Calculated properties

crystal	space group	case	functional	remark	result
Cd2SeTe7Zn6	Pmm2	-	LDA	-	directionally averaged hole effective mass (harmonic mean) 0.158 mₑ
O7STe2	Pmn2_1	free carriers (electrons)	r²SCAN with spin–orbit coupling	-	Seebeck coefficient α for a doping density of 1e+18/cm³ at 600 K -715 μV/K; Seebeck coefficient α for a doping density of 1e+19/cm³ at 600 K -517 μV/K; Seebeck coefficient α for a doping density of 1e+20/cm³ at 600 K -322 μV/K; Seebeck coefficient α for a doping density of 1e+21/cm³ at 600 K -144 μV/K
ZnGa4Al5 intermetallic	Pmmm	-	r2SCAN	-	formation energy from the elements 0.09 eV atom⁻¹
Fe2Co4Zn2C	I4/mmm	-	r2SCAN	-	Fermi-level DOS projected onto Fe 3d orbitals (per eV per Fe atom) 0.26; Fermi-level DOS projected onto Co 3d orbitals (per eV per Co atom) 0.27; Fermi-level DOS projected onto Zn 3d orbitals (per eV per Zn atom) 0.009; Fermi-level DOS projected onto C 2p orbitals (per eV per C atom) 0.14
Na3IBr6	P21/c	-	r²SCAN+rVV10	-	main component Vzz of the EFG tensor at I -156 ×10²¹ V/m²; EFG asymmetry (I) 0.10; magnitude of CQ(I) 2594 MHz; highest nuclear quadrupole resonance frequency of iodine 777 MHz
gallium arsenide GaAs	-	antisite gallium on the arsenic sublattice	HSE06	shallow levels aren't counted	highest stable charge state 1 e; lowest stable q -2 e
francium sodium manganese chloride Fr3NaMn2Cl8	P-3m1	-	r²SCAN+U+rVV10	-	m*_DOS (electrons) 0.46 mₑ; effective density of states at the conduction band edge at 300 K 7.8e+18 cm⁻³; energy separation to the next conduction band of the same spin 0.41 eV; hole effective mass mh* 5.3 mₑ; hole density-of-states effective mass 9.2 mₑ; valence-band effective DOS at 300 K 7e+20 cm⁻³
P63/mmc MoSe2(0001) on F-43m BeSe(110)	-	-	r²SCAN+rVV10 with HSE06 band edges	-	VBO (film relative to the substrate) 1.10 eV; CBO (film relative to the substrate) -0.84 eV
brown phase BaCuNd2O5	-	-	r²SCAN shifted to the HSE06 gap	4f levels left out	direct absorption onset at α = 1 μm⁻¹ 3.89 eV; computed absorption onset relative to the band gap 0.30 eV; direct absorption onset at α = 10 μm⁻¹ 4.36 eV; direct absorption coefficient at 589 nm 0.00 per μm; ideal solar cell efficiency for a 0.5 μm thick absorber with direct absorption only 0.1 %
Nb3Au	Cmmm	-	rev-vdW-DF2	-	mean density of states in a window of roughly ±0.2 eV centred on EF 0.724 states/eV per atom; ⟨vF⟩ 4.472 10⁵ m/s
cesium potassium platinum fluoride CsKPtF6	P-31c	-	r2SCAN	-	Pt–F nearest-neighbor distance 1.95 Å; K–F nearest-neighbor distance 2.65 Å; Cs–F nearest-neighbor distance 2.99 Å
4H-CSi	P6_3mc	carbon–chlorine complex (C_i–Cl_C)	HSE06	Cl_C–C_i(0) has rearranged away from the named sites; Cl_C–C_i(-1) has rearranged away from the named sites	acceptor ionization energy (0/-1) 2.91 eV; (0/-1) defect level below the bottom of the conduction band 0.23 eV
WSeS	P-3m1	-	r²SCAN+D4	-	mean sound velocity (Debye average) 1.57 km s⁻¹; fastest elastic wave speed in any crystal direction 5.19 km s⁻¹; minimum acoustic velocity v_min over all propagation directions 0.88 km s⁻¹; acoustic impedance Z (polycrystal) 27.4 MRayl; Cahill minimum thermal conductivity κ_min at 300 K 0.52 W m-1 K-1
Zn3(AsO4)2·8H2O	C2/m	p-type carriers	r²SCAN with spin–orbit coupling	The holes are so heavy that they may hop rather than move in bands, which the calculation assumes	maximum power factor per unit relaxation time (PF/τ) at 300 K 4.1 ×10¹⁰ W/(m K² s); maximum power factor per unit relaxation time (PF/τ) at 600 K 4.9 ×10¹⁰ W/(m K² s); maximum power factor per unit relaxation time (PF/τ) at 900 K 5.7 ×10¹⁰ W/(m K² s)
BaLa2CoO5	Immm	-	r²SCAN+U	-	mean Ba Bader volume 24.7 Å³; mean La Bader volume 18.2 Å³; mean Co Bader volume 9.2 Å³; mean O Bader volume 14.0 Å³
BaMg3Ga2	C2/m	-	r2SCAN	-	46 component of the elastic stiffness tensor in Voigt notation 0.3 GPa
C2OY6	C2/m	-	r²SCAN+rVV10	-	mean Y Bader volume 22.3 Å³; mean C Bader volume 20.8 Å³; mean O Bader volume 14.4 Å³
europium osmium rhodium boride EuOsRhB2	F222	-	r2SCAN	-	mean Eu Bader volume 18.2 Å³; mean Os Bader volume 19.5 Å³; mean Rh Bader volume 18.1 Å³; mean B Bader volume 9.6 Å³
EuZn intermetallic	Pnma	fixed EuAg cell	PBEsol	-	bulk modulus B 27 GPa
magnesium lanthanum iron oxide MgLa2FeO6	C2/m	P = 6 GPa	optPBE-vdW	-	net magnetic moment μ 0.20 μB/atom
magnesium manganese aluminum telluride MgMnAl4Te8	P-4	(110) surface	RPBE	-	RPBE adsorption energy of N 0.91 eV
La8CoNi2Ru intermetallic	P2/m	-	r2SCAN	-	plasma energy ħω_p 2.44 eV; RMS Fermi velocity 3.04 ×10⁵ m/s; interconnect figure of merit ρλ 26.7 ×10⁻¹⁶ Ω m²; lowest free-carrier plasma energy 2.10 eV; plasma frequency along the direction where it is highest 2.81 eV; electrical resistivity times electron mean free path (ρ·λ) for transport along the best axis 20.0 ×10⁻¹⁶ Ω m²
AgAlP2S6	C2	-	r²SCAN+rVV10 and r²SCAN	-	wavenumber ν̃ of the most intense IR line 558 cm-1; integrated intensity of the strongest infrared absorption band 524 km/mol; infrared intensity sum 3622 km/mol; highest LO frequency of the IR-active modes 584 cm-1
baddeleyite (O2Zr)	-	silicon–chlorine complex (Si_Zr–Cl_O)	r2SCAN	-	metastable (+2/+1) defect level above the top of the valence band -0.11 eV; metastable (+1/0) defect level above the top of the valence band 4.23 eV; metastable acceptor ionization energy (0/-1) 3.96 eV